DFT results

formula; symmetry; system; method; median mean free path of heat-carrying phonons [nm]; median group velocity of heat-carrying phonons [km s⁻¹]; median τph (heat carriers) [ps]
rhombohedral Al2MgSe4; #166; for T = 600 K; r2SCAN+rVV10; 19; 2.2; 7.3
TlPt2Se3; P-3m1; at 600 K; DFT-r2SCAN; 16; 1.5; 10
NdS2; P21/c; at 300 K; DFT-r2SCAN; 21; 2.5; 8.2
tetragonal CdMgGe2P4; #82; for T = 300 K; DFT-r2SCAN; 290; 2.7; 85